DFT results

## diiron carbide, (010) slab, about 10 Å thick, with Cr for the outermost Fe
GGA-PBEsol results
average DOS within approximately ±0.2 eV of the Fermi level: 0.857 states/eV per atom
near-EF spin polarization: -11.35 %